Calculated properties

At the DFT (PBEsol) level, Mg4SSe3 in #187 shows a volume of the unit cell of 188.3 Å³ and a number of atoms in the cell of 8.

At the PET-MAD-S 1.6 (machine-learned potential) level, InGaPSb in #156 shows a unit cell volume of 109.5 Å³ and a number of formula units Z of 1.

At the DFT (PBEsol) level, Y4PSe2S in P2/m shows a unit cell volume (8 atoms) of 177.2 Å³ and a volume per atom of 22.15 Å³.

At the DFT (PBEsol) level, In6GaAlN8 in #6 shows a conventional cell volume of 229.3 Å³ and a number of formula units Z of 1.